* SnIn₂ (Fm3̄m): PET-OMAD-S (machine-learned potential) unit-cell volume (12 atoms) 359.1 Å³
* Ni₂AsBr (P6̄m2): r2SCAN unit-cell volume 65.58 Å³, number of formula units Z 1